DFT results

Sn2PtSe3S3 (P1) by hybrid DFT (HSE06) (remark: doubtful: it includes the strain energy of another functional's geometry) → formation energy referenced to the P-31m phases of Sn2PtSe6 and Sn2PtS6 3.723 meV atom⁻¹